Computed values

VW3 (Immm)
functional: r2SCAN meta-GGA
polycrystalline shear modulus in the Voigt-Reuss-Hill approximation: 126.0 GPa
VRH Young's modulus: 330.3 GPa
Poisson's ratio νH in the Hill approximation: 0.311
longitudinal wave velocity of the polycrystalline aggregate: 5.284 km/s
speed of sound (shear waves, polycrystal): 2.768 km/s
Debye temperature derived from elastic moduli: 372.1 K

Sc2Pt3Si2 (Pbam), gap: HSE06
functional: Meep, on r2SCAN
mask's best-focus shift between two pitches: 7.0 nm
dense-line contrast of the mask: 95.4 %

Sr2IrH5 (I4mm)
functional: MACE-MPA-0 (machine-learned potential)
min. optical phonon freq. at Γ (imag. as negative): 100.1 cm^-1

AgZnGaAl2 (P21/m)
functional: r2SCAN meta-GGA
ħω_p (intraband, unscreened): 7.34 eV
lowest unscreened intraband plasma energy over electric-field directions: 6.44 eV
lowest volume plasmon energy Ep: 13.43 eV
−ε′/ε″ (633 nm): 1.3
solar absorptivity of the opaque material: 16 %
visible light transmission (VLT) through a 10 nm film: 12 %

Y2Hf2O5Se2 (I4/mmm), substitutional fluorine impurity at the oxygen site, site 8g at 0 0.5 0.1
functional: r2SCAN with HSE06 band edges
0–0 transition energy for hole capture starting from charge state -1: 2.24 eV

Ca3In2O6 (Pmc21)
functional: HSEsol
volume per atom: 13 A^3/atom

C5H7N3O2S (P21/c)
functional: r2SCAN+rVV10
energy above the convex hull: 392 meV atom⁻¹
E_coh: 4.42 eV/atom
density ρ: 1.61 g/cm³

Ba4ScIr3O12 (R-3m)
functional: r2SCAN meta-GGA
g(EF): 0.38 per eV per atom

MnAl2Te4 (I-42m)
functional: r2SCAN+rVV10 shifted to the HSE06 gap
calculated excess of the optical onset over the energy gap: 0.40 eV
photon energy hν at the 10 per micron onset of direct absorption: 2.89 eV
direct-transition absorption coefficient α(589 nm): 0.00 per μm
ideal solar cell efficiency for a 0.5 μm thick absorber with direct absorption only: 13.1 %

WFe5Si4 (P4/mmm)
functional: r2SCAN meta-GGA
DOS at EF with SOC: 0.23 per eV per atom
atomization energy per atom with SOC: 5.10 eV/atom

Hf4Nb2TiC7 (Imm2), substitutional vanadium impurity at the niobium site (site 1 of 2), 1 in 4
functional: r2SCAN meta-GGA
density of states within about 0.4 eV of the Fermi energy: 0.252 states/eV per atom

TiRhCu2 (I4/mmm)
functional: r2SCAN+rVV10
G-modulus: 65 GPa
E-modulus: 175 GPa

CuInP2Se6 (copper indium selenophosphate) (P-31c)
functional: HSE06 + SOC
number density of carriers of each sign without doping at 900 K: 5.2e+16 cm⁻³

Y2GeRuO8 (C2)
functional: r2SCAN meta-GGA
Vzz at the Ge nucleus: -5.78 ×10²¹ V/m²
(Vxx − Vyy)/Vzz at the Ge site: 0.00
magnitude of e²qQ/h at the Ge site: 27.4 MHz
frequency of the uppermost Ge NQR line: 4.57 MHz
Vzz at the Ru nucleus: 13.5 ×10²¹ V/m²
(Vxx − Vyy)/Vzz at the Ru site: 0.16

InGa7TeSe7 (P3m1), neutral vacancy on the gallium sublattice (site 2 of 7), 48-atom cell
functional: rVV10
remark: doubtful: the moment doesn't fit the electron count, so bands are partly filled on this k-mesh
calculated HOMO-LUMO energy gap ΔEHL: 0.000 eV

Fe3Al2Ge (P-3m1)
functional: r2SCAN meta-GGA
largest site-resolved magnetic moment: 1.97 Bohr magnetons
magnetization: 0.00 T
absolute DOS spin polarization at EF: 0.00 %